Computed values

NbXeF7 [P21/c] / r²SCAN+rVV10 / formation energy -2.46 eV atom⁻¹